## trigonal Li<sub>2</sub>Mn<sub>3</sub>V<sub>2</sub>Cl<sub>12</sub> (space group #149)
DFT-PBE results
formation energy: -1.23 eV per atom